DFT results

At the r2SCAN+SOC level, rhombohedral ZnScGaO4 in R3m, #160 shows a valence-band spin splitting Δ_v of 0.00 meV and a spin splitting Δ_CB of 0.00 meV. According to r2SCAN, tetragonal CrAu7Bi in P4mm, #99 has a magnetic moment per atom of 0.00 Bohr magnetons per atom. At the r2SCAN+rVV10 level, tetragonal bismuth(III) oxide in P-42_1c, #114 shows a G of 34 GPa and an E of 80 GPa. In experiments on Bi2O3 (β (tetragonal)), the Young's modulus is 90 GPa (490 nm film on fused quartz, (021) oriented, nanoindentation). According to LDA, CdGeP2 in Amm2 has a DOS within ~0.4 eV of E_F of 0.258 states/eV per atom. At the r2SCAN level, tetragonal Mg5RhAu4 in P4/mmm, #123 shows a bulk modulus K of 99 GPa. According to r2SCAN+rVV10, I41md NbP(001) on Fm-3m ZrC(100) has a shortest distance across the interface of 2.14 angstrom. At the r2SCAN+rVV10 level, tetragonal ordered Hg0.5Cd0.5S in I-42d, #122 shows an electron effective mass for density of states calculations of 0.083 m₀, a conduction band effective density of states N_c at room temperature of 6e+17 cm^-3, an energy difference between the first and second conduction bands of 2.99 eV, a hole effective mass of 0.78 m₀, a density of states effective mass of holes of 1.9 m₀ and a 300 K effective density of valence-band states N_V of 6.7e+19 cm^-3. According to r2SCAN+U and HSE06, monoclinic NiV2O6·4H2O in C2/c, #15 has an ε(0) of 7.0.